DFT results

1. tetragonal Li2VO(SO4)2 (I4cm, No. 108): r2SCAN+U shifted to the HSE06 gap photon energy at which the direct absorption coefficient reaches 1 μm⁻¹ 4.76 eV, calculated absorption onset energy minus bandgap 0.05 eV, photon energy at which the direct absorption coefficient reaches 10 μm⁻¹ 6.40 eV, absorption coefficient at 589 nm from direct transitions 0.00 per μm, ideal solar conversion efficiency of a 0.5 micron thick PV cell without phonon-assisted absorption 0.0 %
2. Mg4CdS5 (P3m1): r2SCAN shifted to the HSE06 gap photon energy at which the direct absorption coefficient reaches 1 μm⁻¹ 3.26 eV, calculated absorption onset energy minus bandgap 0.04 eV, photon energy at which the direct absorption coefficient reaches 10 μm⁻¹ 5.08 eV, absorption coefficient at 589 nm from direct transitions 0.00 per μm, ideal solar conversion efficiency of a 0.5 micron thick PV cell without phonon-assisted absorption 2.2 %
3. HgBF4 (C2/m): r2SCAN+rVV10 shifted to the HSE06 gap photon energy at which the direct absorption coefficient reaches 1 μm⁻¹ 4.54 eV, calculated absorption onset energy minus bandgap 0.39 eV, photon energy at which the direct absorption coefficient reaches 10 μm⁻¹ 4.64 eV, absorption coefficient at 589 nm from direct transitions 0.00 per μm, ideal solar conversion efficiency of a 0.5 micron thick PV cell without phonon-assisted absorption 0.0 %
4. triclinic C9H7ClN2 (P-1, No. 2): r2SCAN+rVV10 shifted to the HSE06 gap photon energy at which the direct absorption coefficient reaches 1 μm⁻¹ 3.75 eV, calculated absorption onset energy minus bandgap 0.04 eV, photon energy at which the direct absorption coefficient reaches 10 μm⁻¹ 3.91 eV, absorption coefficient at 589 nm from direct transitions 0.00 per μm, ideal solar conversion efficiency of a 0.5 micron thick PV cell without phonon-assisted absorption 0.4 %
5. AcCmZr2O7 (Imma): r2SCAN shifted to the HSE06 gap photon energy at which the direct absorption coefficient reaches 1 μm⁻¹ 5.15 eV, calculated absorption onset energy minus bandgap 0.41 eV, photon energy at which the direct absorption coefficient reaches 10 μm⁻¹ 6.11 eV, absorption coefficient at 589 nm from direct transitions 0.00 per μm, ideal solar conversion efficiency of a 0.5 micron thick PV cell without phonon-assisted absorption 0.0 %
6. benitoite-type KCaP3O9: r2SCAN shifted to the HSE06 gap photon energy at which the direct absorption coefficient reaches 1 μm⁻¹ 8.37 eV, calculated absorption onset energy minus bandgap 1.33 eV, photon energy at which the direct absorption coefficient reaches 10 μm⁻¹ 9.03 eV, absorption coefficient at 589 nm from direct transitions 0.00 per μm, ideal solar conversion efficiency of a 0.5 micron thick PV cell without phonon-assisted absorption 0.0 %
7. monoclinic RbYTe2O8 (C2/c, No. 15): r2SCAN shifted to the HSE06 gap photon energy at which the direct absorption coefficient reaches 1 μm⁻¹ 4.08 eV, calculated absorption onset energy minus bandgap 0.18 eV, photon energy at which the direct absorption coefficient reaches 10 μm⁻¹ 4.78 eV, absorption coefficient at 589 nm from direct transitions 0.00 per μm, ideal solar conversion efficiency of a 0.5 micron thick PV cell without phonon-assisted absorption 0.0 %
8. monoclinic K2(H2O2)(C2O4) (C2/c, No. 15): r2SCAN shifted to the HSE06 gap photon energy at which the direct absorption coefficient reaches 1 μm⁻¹ 5.48 eV, calculated absorption onset energy minus bandgap 0.10 eV, photon energy at which the direct absorption coefficient reaches 10 μm⁻¹ 6.56 eV, absorption coefficient at 589 nm from direct transitions 0.00 per μm, ideal solar conversion efficiency of a 0.5 micron thick PV cell without phonon-assisted absorption 0.0 %
9. triclinic C30H24Cl6N4O8Zn2 (P-1, No. 2): r2SCAN+rVV10 shifted to the HSE06 gap photon energy at which the direct absorption coefficient reaches 1 μm⁻¹ 2.90 eV, calculated absorption onset energy minus bandgap 0.02 eV, absorption coefficient at 589 nm from direct transitions 0.00 per μm, ideal solar conversion efficiency of a 0.5 micron thick PV cell without phonon-assisted absorption 2.5 %
10. KMnInBr4 (P21/m): r2SCAN+U+rVV10 shifted to the HSE06 gap photon energy at which the direct absorption coefficient reaches 1 μm⁻¹ 4.14 eV, calculated absorption onset energy minus bandgap 0.14 eV, photon energy at which the direct absorption coefficient reaches 10 μm⁻¹ 4.31 eV, absorption coefficient at 589 nm from direct transitions 0.00 per μm, ideal solar conversion efficiency of a 0.5 micron thick PV cell without phonon-assisted absorption 0.0 %
11. MgCo2SbO6 (R3): r2SCAN+U shifted to the HSE06 gap photon energy at which the direct absorption coefficient reaches 1 μm⁻¹ 4.02 eV, calculated absorption onset energy minus bandgap 0.09 eV, photon energy at which the direct absorption coefficient reaches 10 μm⁻¹ 4.12 eV, absorption coefficient at 589 nm from direct transitions 0.00 per μm, ideal solar conversion efficiency of a 0.5 micron thick PV cell without phonon-assisted absorption 0.0 %
12. monoclinic barium lanthanum indate (P2_1/c, No. 14): r2SCAN shifted to the HSE06 gap photon energy at which the direct absorption coefficient reaches 1 μm⁻¹ 4.66 eV, calculated absorption onset energy minus bandgap 0.43 eV, photon energy at which the direct absorption coefficient reaches 10 μm⁻¹ 5.27 eV, absorption coefficient at 589 nm from direct transitions 0.00 per μm, ideal solar conversion efficiency of a 0.5 micron thick PV cell without phonon-assisted absorption 0.0 %
13. trigonal TlCaYCl6 (P-31c, No. 163): r2SCAN+rVV10 shifted to the HSE06 gap photon energy at which the direct absorption coefficient reaches 1 μm⁻¹ 5.58 eV, calculated absorption onset energy minus bandgap 0.26 eV, photon energy at which the direct absorption coefficient reaches 10 μm⁻¹ 5.74 eV, absorption coefficient at 589 nm from direct transitions 0.00 per μm, ideal solar conversion efficiency of a 0.5 micron thick PV cell without phonon-assisted absorption 0.0 %
14. tetragonal Cs2PbAt2Cl2 (I4/mmm, No. 139): r2SCAN+rVV10 shifted to the HSE06 gap photon energy at which the direct absorption coefficient reaches 1 μm⁻¹ 2.99 eV, calculated absorption onset energy minus bandgap 0.02 eV, photon energy at which the direct absorption coefficient reaches 10 μm⁻¹ 3.87 eV, absorption coefficient at 589 nm from direct transitions 0.00 per μm, ideal solar conversion efficiency of a 0.5 micron thick PV cell without phonon-assisted absorption 4.6 %
15. tetragonal TlSn2Br5 (I4/mcm, No. 140): r2SCAN+rVV10 shifted to the HSE06 gap photon energy at which the direct absorption coefficient reaches 1 μm⁻¹ 3.23 eV, calculated absorption onset energy minus bandgap 0.25 eV, photon energy at which the direct absorption coefficient reaches 10 μm⁻¹ 3.31 eV, absorption coefficient at 589 nm from direct transitions 0.00 per μm, ideal solar conversion efficiency of a 0.5 micron thick PV cell without phonon-assisted absorption 2.5 %
16. CsK2TlCl4 (P2/m): r2SCAN+rVV10 shifted to the HSE06 gap photon energy at which the direct absorption coefficient reaches 1 μm⁻¹ 5.18 eV, calculated absorption onset energy minus bandgap 0.14 eV, photon energy at which the direct absorption coefficient reaches 10 μm⁻¹ 5.45 eV, absorption coefficient at 589 nm from direct transitions 0.00 per μm, ideal solar conversion efficiency of a 0.5 micron thick PV cell without phonon-assisted absorption 0.0 %
17. C6H6BrNO2 (P21/c): r2SCAN+rVV10 shifted to the HSE06 gap photon energy at which the direct absorption coefficient reaches 1 μm⁻¹ 3.37 eV, calculated absorption onset energy minus bandgap 0.03 eV, photon energy at which the direct absorption coefficient reaches 10 μm⁻¹ 3.76 eV, absorption coefficient at 589 nm from direct transitions 0.00 per μm, ideal solar conversion efficiency of a 0.5 micron thick PV cell without phonon-assisted absorption 1.9 %
18. CsHg(NO3)Cl2 (P63/mmc): r2SCAN shifted to the HSE06 gap photon energy at which the direct absorption coefficient reaches 1 μm⁻¹ 5.48 eV, calculated absorption onset energy minus bandgap 0.64 eV, photon energy at which the direct absorption coefficient reaches 10 μm⁻¹ 6.36 eV, absorption coefficient at 589 nm from direct transitions 0.00 per μm, ideal solar conversion efficiency of a 0.5 micron thick PV cell without phonon-assisted absorption 0.0 %
19. orthorhombic CsLiThS3 (Cmcm, No. 63): r2SCAN+rVV10 shifted to the HSE06 gap photon energy at which the direct absorption coefficient reaches 1 μm⁻¹ 3.95 eV, calculated absorption onset energy minus bandgap 0.25 eV, photon energy at which the direct absorption coefficient reaches 10 μm⁻¹ 4.23 eV, absorption coefficient at 589 nm from direct transitions 0.00 per μm, ideal solar conversion efficiency of a 0.5 micron thick PV cell without phonon-assisted absorption 0.1 %
20. monoclinic Sr2CaUO6 (P2_1/c, No. 14): r2SCAN shifted to the HSE06 gap photon energy at which the direct absorption coefficient reaches 1 μm⁻¹ 4.90 eV, calculated absorption onset energy minus bandgap 0.76 eV, photon energy at which the direct absorption coefficient reaches 10 μm⁻¹ 5.19 eV, absorption coefficient at 589 nm from direct transitions 0.00 per μm, ideal solar conversion efficiency of a 0.5 micron thick PV cell without phonon-assisted absorption 0.0 %
21. monoclinic SrTi2O5 (C2, No. 5): r2SCAN shifted to the HSE06 gap photon energy at which the direct absorption coefficient reaches 1 μm⁻¹ 4.38 eV, calculated absorption onset energy minus bandgap 0.83 eV, photon energy at which the direct absorption coefficient reaches 10 μm⁻¹ 4.85 eV, absorption coefficient at 589 nm from direct transitions 0.00 per μm, ideal solar conversion efficiency of a 0.5 micron thick PV cell without phonon-assisted absorption 0.0 %
22. monoclinic Rb3AlO3 (C2/m, No. 12): r2SCAN shifted to the HSE06 gap photon energy at which the direct absorption coefficient reaches 1 μm⁻¹ 4.93 eV, calculated absorption onset energy minus bandgap 0.65 eV, photon energy at which the direct absorption coefficient reaches 10 μm⁻¹ 5.62 eV, absorption coefficient at 589 nm from direct transitions 0.00 per μm, ideal solar conversion efficiency of a 0.5 micron thick PV cell without phonon-assisted absorption 0.0 %
23. rhombohedral FeGaF6 (R-3, No. 148): r2SCAN+U shifted to the HSE06 gap photon energy at which the direct absorption coefficient reaches 1 μm⁻¹ 5.44 eV, calculated absorption onset energy minus bandgap 0.21 eV, photon energy at which the direct absorption coefficient reaches 10 μm⁻¹ 6.03 eV, absorption coefficient at 589 nm from direct transitions 0.00 per μm, ideal solar conversion efficiency of a 0.5 micron thick PV cell without phonon-assisted absorption 0.0 %
24. monoclinic Na2Mn(NH2)4 (P2_1/c, No. 14): r2SCAN shifted to the HSE06 gap photon energy at which the direct absorption coefficient reaches 1 μm⁻¹ 3.09 eV, calculated absorption onset energy minus bandgap 0.15 eV, photon energy at which the direct absorption coefficient reaches 10 μm⁻¹ 5.21 eV, absorption coefficient at 589 nm from direct transitions 0.00 per μm, ideal solar conversion efficiency of a 0.5 micron thick PV cell without phonon-assisted absorption 3.7 %
25. monoclinic SbO(PO4) (C2/c, No. 15): r2SCAN shifted to the HSE06 gap photon energy at which the direct absorption coefficient reaches 1 μm⁻¹ 5.26 eV, calculated absorption onset energy minus bandgap 0.42 eV, photon energy at which the direct absorption coefficient reaches 10 μm⁻¹ 6.06 eV, absorption coefficient at 589 nm from direct transitions 0.00 per μm, ideal solar conversion efficiency of a 0.5 micron thick PV cell without phonon-assisted absorption 0.0 %
26. rhombohedral ytterbium oxide chloride (R-3m, No. 166): r2SCAN+rVV10 shifted to the HSE06 gap photon energy at which the direct absorption coefficient reaches 1 μm⁻¹ 4.35 eV, calculated absorption onset energy minus bandgap 0.01 eV, photon energy at which the direct absorption coefficient reaches 10 μm⁻¹ 4.70 eV, absorption coefficient at 589 nm from direct transitions 0.00 per μm, ideal solar conversion efficiency of a 0.5 micron thick PV cell without phonon-assisted absorption 0.0 %
27. hexagonal PrGdH2Br4 (P-6m2, No. 187): r2SCAN+rVV10 shifted to the HSE06 gap (remark: 4f levels left out) photon energy at which the direct absorption coefficient reaches 1 μm⁻¹ 4.66 eV, calculated absorption onset energy minus bandgap 0.15 eV, photon energy at which the direct absorption coefficient reaches 10 μm⁻¹ 5.29 eV, absorption coefficient at 589 nm from direct transitions 0.00 per μm, ideal solar conversion efficiency of a 0.5 micron thick PV cell without phonon-assisted absorption 0.0 %
28. monoclinic Y5O4(SeO3)2Br3 (C2/m, No. 12): r2SCAN shifted to the HSE06 gap photon energy at which the direct absorption coefficient reaches 1 μm⁻¹ 5.01 eV, calculated absorption onset energy minus bandgap 0.02 eV, photon energy at which the direct absorption coefficient reaches 10 μm⁻¹ 5.16 eV, absorption coefficient at 589 nm from direct transitions 0.00 per μm, ideal solar conversion efficiency of a 0.5 micron thick PV cell without phonon-assisted absorption 0.0 %
29. monoclinic Na2Ni(PO4)F (P2_1/c, No. 14): r2SCAN+U shifted to the HSE06 gap photon energy at which the direct absorption coefficient reaches 1 μm⁻¹ 5.82 eV, calculated absorption onset energy minus bandgap 0.22 eV, photon energy at which the direct absorption coefficient reaches 10 μm⁻¹ 6.11 eV, absorption coefficient at 589 nm from direct transitions 0.00 per μm, ideal solar conversion efficiency of a 0.5 micron thick PV cell without phonon-assisted absorption 0.0 %
30. monoclinic BaSe2F10 (C2/c, No. 15): r2SCAN+rVV10 shifted to the HSE06 gap photon energy at which the direct absorption coefficient reaches 1 μm⁻¹ 6.55 eV, calculated absorption onset energy minus bandgap 0.12 eV, photon energy at which the direct absorption coefficient reaches 10 μm⁻¹ 6.69 eV, absorption coefficient at 589 nm from direct transitions 0.00 per μm, ideal solar conversion efficiency of a 0.5 micron thick PV cell without phonon-assisted absorption 0.0 %
31. orthorhombic Mg14ZnNiO16 (Pmmm, No. 47): r2SCAN+U shifted to the HSE06 gap photon energy at which the direct absorption coefficient reaches 1 μm⁻¹ 5.20 eV, calculated absorption onset energy minus bandgap 0.08 eV, photon energy at which the direct absorption coefficient reaches 10 μm⁻¹ 5.67 eV, absorption coefficient at 589 nm from direct transitions 0.00 per μm, ideal solar conversion efficiency of a 0.5 micron thick PV cell without phonon-assisted absorption 0.0 %
32. Rb2KTlI4 (P2/m): r2SCAN shifted to the HSE06 gap+SOC photon energy at which the direct absorption coefficient reaches 1 μm⁻¹ 3.86 eV, calculated absorption onset energy minus bandgap 0.02 eV, photon energy at which the direct absorption coefficient reaches 10 μm⁻¹ 4.10 eV, absorption coefficient at 589 nm from direct transitions 0.00 per μm, ideal solar conversion efficiency of a 0.5 micron thick PV cell without phonon-assisted absorption 0.1 %